Simulation summary

When LiSrCeS3 (Pnma) is calculated with r2SCAN meta-GGA, the energy above the convex hull is 0.0 meV atom⁻¹, the cohesion energy is 4.92 eV per atom and the mass density is 4.07 g cm⁻³.
When MgHg2S3 (Imm2) is calculated with r2SCAN+rVV10, the energy above the convex hull is 54 meV atom⁻¹, the cohesion energy is 2.76 eV per atom, the mass density is 5.90 g cm⁻³ and the formation energy E_f calculated with spin–orbit coupling (SOC) is -0.682 eV per atom.
When C20H32Cl9In3P4 (P1) is calculated with r2SCAN+rVV10, the energy above the convex hull is 64 meV atom⁻¹, the cohesion energy is 4.22 eV per atom and the mass density is 1.89 g cm⁻³.
We ran r2SCAN meta-GGA on SrLa2Ni (C2/m) and found that its energy above the convex hull is 76 meV atom⁻¹, its cohesion energy is 3.66 eV per atom and its mass density is 4.66 g cm⁻³.
When Tl2MnPdBr6 (C2/m) is calculated with r2SCAN+U+rVV10, the energy above the convex hull is 27 meV atom⁻¹, the mass density is 6.15 g cm⁻³ and the formation energy E_f calculated with spin–orbit coupling (SOC) is -0.829 eV per atom.
We ran r2SCAN+rVV10 on La2NI2Cl (C2/m) and found that its energy above the convex hull is 89 meV atom⁻¹, its cohesion energy is 4.98 eV per atom, its mass density is 5.32 g cm⁻³ and its formation energy E_f calculated with spin–orbit coupling (SOC) is -2.060 eV per atom.
When KLi2Sb3S6 (C2/m) is calculated with r2SCAN meta-GGA, the energy above the convex hull is 70 meV atom⁻¹, the cohesion energy is 3.19 eV per atom, the mass density is 3.62 g cm⁻³ and the formation energy E_f calculated with spin–orbit coupling (SOC) is -0.738 eV per atom.
When KLiZnP2O7 (Pmc2_1) is calculated with r2SCAN meta-GGA, the energy above the convex hull is 0.0 meV atom⁻¹, the cohesion energy is 4.94 eV per atom and the mass density is 2.95 g cm⁻³.
When Cu(PF6)F (Imma) is calculated with r2SCAN+U, the energy above the convex hull is 13 meV atom⁻¹ and the mass density is 3.25 g cm⁻³.
When (NH4)2C6O8N6 (C2/m) is calculated with r2SCAN+rVV10, the energy above the convex hull is 527 meV atom⁻¹, the cohesion energy is 4.43 eV per atom and the mass density is 1.94 g cm⁻³.
When V3SBr7 (Cm) is calculated with r2SCAN+U+rVV10, the energy above the convex hull is 28 meV atom⁻¹ and the mass density is 4.41 g cm⁻³.
We ran r2SCAN meta-GGA on Sr2PbSi3O9 (P-1) and found that its energy above the convex hull is 5 meV atom⁻¹, its cohesion energy is 6.03 eV per atom, its mass density is 4.67 g cm⁻³ and its formation energy E_f calculated with spin–orbit coupling (SOC) is -2.945 eV per atom.
We ran r2SCAN meta-GGA on t-ZrO2 and found that its energy above the convex hull is 27 meV atom⁻¹, its cohesion energy is 7.51 eV per atom and its mass density is 6.03 g cm⁻³. Experiment gives it a density of 6.1 g/cm³ (tetragonal). Experiment gives ZrO2 (phase not stated) a cohesive energy of 7.573 eV per atom (heats of formation).
We ran r2SCAN+rVV10 on CeBr4 (P2/c) and found that its energy above the convex hull is 52 meV atom⁻¹, its cohesion energy is 3.76 eV per atom and its mass density is 4.35 g cm⁻³.
We ran r2SCAN+rVV10 on K3La2PmTe6 (C2/m) (remark: 4f levels left out) and found that its energy above the convex hull is 1 meV atom⁻¹, its mass density is 4.79 g cm⁻³ and its formation energy E_f calculated with spin–orbit coupling (SOC) is -1.708 eV per atom.
When Li4Ni3Sb(PO4)4 (Pm) is calculated with r2SCAN+U, the energy above the convex hull is 113 meV atom⁻¹, the mass density is 3.90 g cm⁻³ and the formation energy E_f calculated with spin–orbit coupling (SOC) is -2.140 eV per atom.
When CsRhMo2O8 (P-3m1) is calculated with r2SCAN meta-GGA, the energy above the convex hull is 11 meV atom⁻¹, the cohesion energy is 5.26 eV per atom and the mass density is 4.06 g cm⁻³.
When Mo3Se2S4 (P3m1) is calculated with r2SCAN+rVV10, the energy above the convex hull is 20 meV atom⁻¹, the cohesion energy is 4.86 eV per atom and the mass density is 5.44 g cm⁻³.
We ran r2SCAN+U on NaFeV2O7 (C2) and found that its energy above the convex hull is 1 meV atom⁻¹ and its mass density is 3.47 g cm⁻³.
We ran r2SCAN+U on CaCoF5 (Cm) and found that its energy above the convex hull is 55 meV atom⁻¹ and its mass density is 3.46 g cm⁻³.
We ran r2SCAN meta-GGA on NaInSnF6 (P4_2nm) and found that its energy above the convex hull is 52 meV atom⁻¹, its cohesion energy is 4.02 eV per atom, its mass density is 4.28 g cm⁻³ and its formation energy E_f calculated with spin–orbit coupling (SOC) is -2.681 eV per atom.
We ran r2SCAN+U on TlNpSnBr6 (P-31c) and found that its energy above the convex hull is 36 meV atom⁻¹ and its mass density is 4.88 g cm⁻³.
We ran r2SCAN+U on NiW3(PO4)6 (P1) and found that its energy above the convex hull is 20 meV atom⁻¹ and its mass density is 4.24 g cm⁻³.
When TlMoHBr6 (C2) is calculated with r2SCAN+U+rVV10, the energy above the convex hull is 69 meV atom⁻¹, the mass density is 4.84 g cm⁻³ and the formation energy E_f calculated with spin–orbit coupling (SOC) is -0.610 eV per atom.